crystal	symmetry	case	method	result	observed
AlB2-type ScB2	P6/mmm	-1.6% biaxial strain in the (10-10) plane	DFT-PBEsol	lattice parameter c 3.427 Å; density 3.857 g/cc; avg. NN distance r$_{NN}$ 2.015 Å; d$_{min}$(B–first shell) 1.785 Å; longest B–X distance (X = first-shell neighbor) 1.814 Å; ε$_{⊥}$ (normal to the (10$\bar{1}$0) plane) 0.399 %	unstrained ScB2 (AlB2 type, P6/mmm): density 3.67 g/cm³ (298 K); unstrained ScB2 (hexagonal, P6/mmm): a = 3.146, c = 3.518 Å
WC-type NbN	P-6m2	+1% uniaxial strain along [11-20]	DFT-PBEsol	lattice parameter c 2.853 Å; density 8.285 g/cc; avg. NN distance r$_{NN}$ 2.214 Å; d$_{min}$(Nb–first shell) 2.214 Å; longest Nb–X distance (X = first-shell neighbor) 2.222 Å; average transverse strain -0.218 %	unstrained NbN (WC type, P-6m2): a = 2.95, c = 2.772 Å (N-deficient, NbN0.80-NbN0.90); unstrained NbN (cubic, Fm-3m): density 8.47 g/cm³ (298 K)